{"formula": "rutile SnO2", "case": "carbon-on-tin substitution (C(Sn))", "xc": "r²SCAN with HSE06 band edges", "remark": "further charges may be stable", "FWHM at 300 K of the luminescence from electron capture by a centre of charge +1 [eV]": 0.54}
{"formula": "a-Al25.9Ta10.1O64", "xc": "r²SCAN+rVV10", "remark": "a learned potential made the glass", "constant-volume specific heat (harmonic approximation, 500 K) [J/(g K)]": 0.596, "constant-volume specific heat (harmonic approximation, 600 K) [J/(g K)]": 0.625}
{"formula": "potassium sodium gold phosphide KNaAuP", "sg": "#11", "xc": "r²SCAN+rVV10", "electron effective mass along b [m_e]": 0.088, "electron effective mass at 2° from the c axis [m_e]": 0.56, "electron effective mass m* along a direction tilted 2° from the reciprocal axis a* [m_e]": 0.75}
{"formula": "scandium niobium oxide ScNbO3", "sg": "#29", "xc": "DFT (r2SCAN)", "formation energy [eV/atom]": -3.24}
{"formula": "K2Pt3PuO12", "sg": "R-3m", "xc": "DFT (r2SCAN)", "magnetisation μ0M [T]": 0.087, "Fermi-level spin polarization [%]": -83}
{"formula": "strontium gallium aluminum telluride SrGaAlTe4", "sg": "#125", "xc": "HSE06 + spin-orbit coupling", "thermoelectric power of the undoped crystal parallel to the a axis at 900 K [μV K⁻¹]": -484, "thermoelectric power of the undoped crystal parallel to the c axis at 900 K [μV K⁻¹]": -269}
{"formula": "CdS(0001) covered by Ca2N", "xc": "DFT (r2SCAN)", "specific interfacial energy [J/m²]": -2.66}
{"formula": "Ta4MoCr intermetallic", "sg": "#123", "xc": "DFT (r2SCAN)", "electronic density of states N(EF) with SO coupling [per eV per atom]": 0.84}
{"formula": "strontium yttrium nickel telluride SrYNiTe3", "sg": "#12", "xc": "hybrid DFT (HSE06)", "calculated direct gap Eg^dir [eV]": 0.99}
{"formula": "strontium scandium iridium oxide Sr3ScIrO6", "sg": "#167", "case": "300 K", "xc": "DFT (r2SCAN)", "ω at 50% κph accumulation (100 nm grains) [cm^-1]": 88, "ω at 90% κph accumulation (100 nm grains) [cm^-1]": 267}
{"formula": "silver magnesium nickel chloride AgMgNiCl6", "sg": "#15", "xc": "r²SCAN+U", "principal component of the electric field gradient at the silver site [×10²¹ V/m²]": -8.73, "Ag quadrupolar asymmetry parameter ηQ": 0.26, "principal component of the electric field gradient at the magnesium site [×10²¹ V/m²]": -1.27, "Mg quadrupolar asymmetry parameter ηQ": 0.19, "Mg NQCC (absolute value) [MHz]": 6.12, "highest Mg NQR frequency [MHz]": 1.82}
{"formula": "MgBi2HfO6", "sg": "R3", "xc": "DFT (r2SCAN)", "volume per atom [Å³/atom]": 13.6}
{"formula": "CaNi2Al9", "sg": "P6/mmm", "xc": "DFT (r2SCAN)", "imaginary part of the dielectric constant due to interband transitions at 3 eV": 19, "imaginary part of the dielectric constant due to interband transitions at 5 eV": 5.5}
{"formula": "amorphous silicon-nitrogen-oxygen (47 at.% Si, 43 at.% N and 10 at.% O, ρ = 2.877 g/cm³)", "xc": "r²SCAN+rVV10", "remark": "a learned potential made the glass", "ε∞": 5.02, "static permittivity εs": 9.78}
{"formula": "As2S2.25O0.75", "sg": "#14", "case": "statistically disordered mixed crystal", "xc": "r²SCAN+rVV10", "remark": "The cell didn't keep the structure that is given, since its atoms lie 0.36 Å (rms) from their sites, so its values are those of a distorted form", "volume per atom [Å³/atom]": 24.0}
{"formula": "chromium rhenium oxide CrReO4", "sg": "#12", "xc": "r²SCAN+U", "shear modulus G [GPa]": 120, "Young's modulus E [GPa]": 309}
{"formula": "ruthenium palladium nickel germanide RuPd2NiGe2", "sg": "#115", "case": "uniaxial strain ε = +0.5% along [001]", "xc": "DFT (PBEsol)", "remark": "without LO-TO splitting", "maximum zone-center phonon frequency (no LO-TO splitting) [cm^-1]": 284}
{"formula": "Hf2Ti4Sn3N3", "sg": "C2/c", "xc": "DFT (r2SCAN)", "nearest-neighbour Ti–N distance [Å]": 2.13, "nearest-neighbour Hf–N distance [Å]": 2.19, "nearest-neighbour Ti–Sn distance [Å]": 2.95}
{"formula": "niobium vanadium sulfide Nb5V3S20", "sg": "#8", "xc": "r²SCAN+rVV10", "average QTAIM atomic volume of Nb [Å³]": 11.7, "average QTAIM atomic volume of V [Å³]": 9.3, "average QTAIM atomic volume of S [Å³]": 22.5}
{"formula": "V3Ru7 intermetallic", "sg": "#71", "xc": "DFT (r2SCAN)", "imaginary part of the dielectric constant due to interband transitions at 3 eV": 35, "imaginary part of the dielectric constant due to interband transitions at 5 eV": 9.0}
{"formula": "magnesium chromium iodide Mg3CrI8", "sg": "#12", "xc": "r²SCAN+U+rVV10", "size of the spin moment per chromium atom with spin-orbit interaction included [μB]": 3.74, "total spin mag. moment incl. SO coupling [μB per formula unit]": 4.01}
{"formula": "monoclinic HfO2", "sg": "P21/c", "case": "S on O's site next to Ta on Hf's site", "xc": "DFT (r2SCAN)", "remark": "a level of S_O–Ta_Hf may be missing", "complex binding energy (S(O) (q = +2) + Ta(Hf) (q = +1) ⇌ (S(O)-Ta(Hf)) (q = +3), > 0 is attractive) [eV]": -0.44, "complex binding energy (S(O) (q = 0) + Ta(Hf) (q = +1) ⇌ (S(O)-Ta(Hf)) (q = +1), > 0 is attractive) [eV]": 0.12, "complex binding energy (S(O) (q = 0) + Ta(Hf) (q = 0) ⇌ (S(O)-Ta(Hf)) (q = 0), > 0 is attractive) [eV]": 0.35, "complex binding energy (S(O) (q = 0) + Ta(Hf) (q = -1) ⇌ (S(O)-Ta(Hf)) (q = -1), > 0 is attractive) [eV]": 0.62}
{"formula": "Zn2SeS", "sg": "#160", "xc": "DFT (r2SCAN)", "powder SHG coefficient [pm/V]": 12.8, "maximum SHG coefficient d for parallel pump and harmonic polarizations [pm/V]": 18.3, "Miller's rule coefficient Δ [pm/V]": 0.108}
{"formula": "Sr4Mg3Al5", "sg": "P63/mmc", "xc": "DFT (r2SCAN)", "imaginary part of the dielectric constant due to interband transitions at 0.5 eV": 63, "imaginary part of the dielectric constant due to interband transitions at 0.75 eV": 49, "imaginary part of the dielectric constant due to interband transitions at 1 eV": 47, "imaginary part of the dielectric constant due to interband transitions at 1.25 eV": 39, "imaginary part of the dielectric constant due to interband transitions at 1.5 eV": 30, "imaginary part of the dielectric constant due to interband transitions at 2 eV": 20}